Computed values

Calculations on BiOI on SnSe2 with r2SCAN+rVV10 yield an interlayer binding energy of 11.67 meV/Å², a d_int of 3.64 Å and an interface dipole potential step of -0.066 eV.
Calculations on 1L-BiTeBr/1L-In2Se3-down with r2SCAN+rVV10 (remark: unreliable, as it has next to no gap) yield an interlayer binding energy of 10.31 meV/Å² and a d_int of 3.469 Å.
Calculations on 1L-HfSSe/1L-HfS₃ with r2SCAN+rVV10 yield an interlayer binding energy of 15.3 meV/Å², a d_int of 3.43 Å and an interface dipole potential step of 0.0829 eV.
Calculations on 1L-HfNCl/1L-In2Se3-tet with r2SCAN+rVV10 yield an interlayer binding energy of 11.87 meV/Å², a d_int of 3.442 Å and an interface dipole potential step of -0.071 eV.
Calculations on 1L-PbFI/1L-SnS₂ with r2SCAN+rVV10 yield an interlayer binding energy of 10.7 meV/Å², a d_int of 3.58 Å and an interface dipole potential step of -0.0183 eV.
With r2SCAN+rVV10, we obtain for CaFI on MoSTe an interlayer binding energy of 12.6 meV/Å², a d_int of 3.95 Å and an interface dipole potential step of -0.0557 eV.
With r2SCAN+rVV10, we obtain for 1L-WTe₂/1L-HfSSe (remark: unreliable, as it has next to no gap) an interlayer binding energy of 15.8 meV/Å², a d_int of 3.66 Å and an interface dipole potential step of -0.156 eV.